Simulation summary

Q: What does DFT-r2SCAN give for CaAu11Sn in No. 12?
A: The states at the Fermi level is 0.27 per eV per atom.